DFT results

DFT (r2SCAN) predicts that akermanite Ca2MgO7Si2 (using r2SCAN+D4 cell and atomic positions) (remark: of the electrons alone, at long wavelengths) has a refractive index of 1.66 and a double refraction of 0.00822. In experiments on it, the refractive index is 1.633 (akermanite, single crystal, at 589 nm, single listed index) and the size of the birefringence is 0.007 (akermanite, at 589 nm).

hybrid DFT (HSE06) predicts that a Cr(Ga) center in Ga2O9Y4 [P21/c] has an ε(−/0) − E_v of 4.34 eV, an E_c − ε(−/0) of 1.00 eV, an ε(2−/−) − E_v of 4.48 eV, an E_c − ε(2−/−) of 0.86 eV, an ε(3−/2−) − E_v of 5.08 eV and an E_c − ε(3−/2−) of 0.25 eV.

hybrid DFT (HSE06) predicts that Cl on O's site in amorphous HfO2 (mean over sites) (remark: this method missed its lab check; a learned potential made the glass; only 3 of 6 sites gave a value) has a vertical charge transition level above the VBM, charge 0 to +1 of 3.66 eV, an unrelaxed charge transition level, energy below E_CBM, 0 → +1 in the 0 geometry of 1.97 eV, a vertical charge transition level above the VBM, charge -1 to 0 of 3.71 eV and an unrelaxed charge transition level, energy below E_CBM, -1 → 0 in the -1 geometry of 1.92 eV.

r2SCAN+U predicts that MnO6SeSr [P312] has a basal-plane hole effective mass of 17 m0 and a m_h* (∥ c) of 18 m0.

DFT (r2SCAN) gives GeLa6Mg23 [Fm-3m] an optical dielectric constant (real part, 633 nm) of -14 and an imaginary part of the dielectric function at 633 nm of 22.

DFT (r2SCAN) gives AgIrO6Pt [P-31c] a phonon band centre of 359 cm⁻¹, a Debye temperature from the first moment of the phonon density of states of 688 K, a max. phononic bandgap width of 117 cm⁻¹, a zero-point vibrational energy of 66.7 meV/atom and a specific heat at constant volume at 298 K of 0.288 J/(g K).

r2SCAN+U gives Mo2Ni3O11Se (001) [P-1] (O-terminated, with 2 O beneath) an azimuthally averaged tensile surface stress of 1.2 N/m.

r2SCAN+rVV10 gives As3GeInZn [Cm] a B/G ratio of 1.83, a longitudinal sound velocity of 4.59 km s⁻¹, a transverse speed of sound of 2.58 km s⁻¹, an average sound speed v_avg of 2.87 km s⁻¹, a Debye temperature (Θ_D) of 295 K and a theoretical minimum κ_L of 0.65 W/m-K.

r2SCAN with spin–orbit coupling gives electrons in the conduction band of tetragonal LaO4V [I41/amd] a largest ratio of power factor to scattering time at 300 K of 4.5 ×10¹⁰ W/(m K² s), a largest ratio of power factor to scattering time at 600 K of 12 ×10¹⁰ W/(m K² s) and a largest ratio of power factor to scattering time at 900 K of 19 ×10¹⁰ W/(m K² s).

r2SCAN+rVV10 gives Cl6KPu2 [P-31m] a magnitude of the Pu spin magnetic moment with spin-orbit coupling of 4.94 Bohr magnetons and a net spin moment with SOC of 10.72 μB per formula unit.

DFT (r2SCAN) gives C3HfZr2 [P-3m1] a compression modulus of 235 GPa.

evGW@r2SCAN gives KN3 [R-3m] (remark: doubtful: differences from other cells or methods may come from unequal k-meshes, smearings or other settings) a calculated minimum direct band gap of 8.078 eV.